Simulation summary

[r²SCAN] (201) Br₄MgNa₂ surface (Cmmm): surface ionization potential (IP) = 6.90 eV
[SCAN] KV2O4(IO3)3 (Ima2): E_form = -1.33 eV atom⁻¹
[r²SCAN] Ho2Ni2Al (Immm): energy width ΔE of the hyperbolic window = 0.00 eV, mean imaginary dielectric constant ε₂ due to interband transitions at wavelengths of 800 to 2500 nm = 38
[AMSET without the carriers' screening of phonons (r2SCAN's bands fitted to HSE06's, with spin-orbit coupling)] MgCd2Te3 (Imm2), temperature: 600, bands: hse06, carriers: electrons, doping: 19: thermoelectric power from AMSET for 10¹⁹ electrons/cm³ at 600 K = -157 μV/K, maximum n-type power factor at 600 K (AMSET) = 4.1 μW/(cm K²), peak n-type thermoelectric power factor S²σ at 600 K along the most favorable axis, from AMSET = 4.2 μW/(cm K²), AMSET peak σS² along the most favourable axis divided by σS² along the least favourable axis at equal n-type doping and 600 K = 1.1, maximum n-type thermoelectric figure of merit at 600 K for an assumed κL = 0.21
[r²SCAN] In4Nb7Mo5O24 (Cm) (remark: the magnetic order is undecided): magnetization M = 0.03 μB/atom
[r²SCAN] MnMoN₂ (Pbcm): percent change in lattice parameter a per 1% change in volume = 0.34, percentage b-axis strain at 1% volumetric strain = 0.33, percent change in lattice parameter c per 1% change in volume = 0.34
[r2SCAN and r2SCAN+rVV10] Cs3SbO4 (Pnma): maximum polar LO phonon wavenumber = 746 cm⁻¹
[GFN1-xTB (tight binding)] Al₂Ga₃In₂P₇ (R3m), uniaxial [11̄00] strain of +1.5%: elastic strain energy = 1.466 meV per atom, uniaxial stress σ (positive in tension) = 1.373 GPa